Computed values

Within hybrid DFT (HSE06), orthorhombic Sc2Co2Sn [Cmmm] is found to have a calculated energy band gap of 0.00 eV.
trigonal CuSi2P3 [P31] was studied in TASK, where its calculated energy band gap equals 0.63 eV.
tetragonal Mg2La2Pd [I4/mmm] was studied in r2SCAN+SOC, where its calculated energy band gap equals 0.00 eV.
Within PBEsol+D3(BJ), monoclinic InGa2Al3As4Sb2 [Cm] (+1.5% uniaxial strain parallel to [100]) (remark: doubtful: the gap is so narrow that the bands may be crossed or inverted) is found to have a calculated energy band gap of 0.05 eV.
Measurements on unstrained TiSi2 (face-centred orthorhombic, Fddd) find a band gap of 0 eV (a metal, no gap). C54 TiSi2 [Fddd] (+2.25% shear strain between [100] and [001]) was studied in HSE12s, where its calculated energy band gap equals 0.00 eV.
Within HSE06+D3(BJ), C5FeO5 [C2/c] is found to have a calculated energy band gap of 4.86 eV.
When Ta2O5 (phase not stated) is measured, the band gap is 3.9 eV. Within LMBJ, triclinic Ta2O5 [P-1] is found to have a calculated energy band gap of 4.79 eV.
monoclinic FeO(SO4) [C2/c] was studied in hybrid DFT (HSE06), where its calculated energy band gap equals 1.82 eV.
tetragonal NaAlTe2 [I-42d] (lattice fixed to that of AgAlTe2) was studied in hybrid DFT (HSE06), where its calculated energy band gap equals 3.50 eV.
Within hybrid DFT (HSE06), garnet-type Co3Al2Si3O12 is found to have a calculated energy band gap of 5.04 eV.
Within hybrid DFT (HSE06), rhombohedral KScSe2 [R-3m] is found to have a calculated energy band gap of 2.33 eV.
Within hybrid DFT (HSE06), monoclinic Si7P8 [C2/m] is found to have a calculated energy band gap of 2.09 eV.
Within DFT (r2SCAN), tetragonal Ta3Ni4 [I4/mmm] is found to have a calculated energy band gap of 0.00 eV.
monoclinic Hf2ZrPd4Sb4 [Pm] was studied in hybrid DFT (HSE06), where its calculated energy band gap equals 0.00 eV.
monoclinic Li2HgSiSe3Te [Cm] was studied in DFT (r2SCAN), where its calculated energy band gap equals 1.27 eV.
rhombohedral BaPtZnIn [R3m] (uniaxial strain ∥ [0001]: +1.5%, transverse dimensions constant) was studied in hybrid DFT (HSE06), where its calculated energy band gap equals 0.00 eV.
tetragonal SSe2 [P41212] was studied in PBE0-1/3, where its calculated energy band gap equals 2.31 eV.
wurtzite-derived Mg2SbN3 was studied in DD-r2SCANH+SOC, where its calculated energy band gap equals 3.34 eV.
Within GAM, monoclinic Y4CoCuPd [P2/m] is found to have a calculated energy band gap of 0.00 eV.
Within DFT (r2SCAN), cubic AuSbAs [P213] is found to have a calculated energy band gap of 0.00 eV.
Cu3AsSe3S [R3m] (at 2 GPa) was studied in HSE12s, where its calculated energy band gap equals 0.00 eV.
orthorhombic CsNa2Sn2Cl7 [Imm2] was studied in r2SCAN+rVV10, where its calculated energy band gap equals 1.87 eV.
Within GLLB-SC, K2InBiCl6 [R3] (+3.38% shear strain between [11-20] and [0001]) is found to have a calculated energy band gap of 3.84 eV.
MnNi4 [I4/m] was studied in DFT (r2SCAN), where its calculated energy band gap equals 0.00 eV.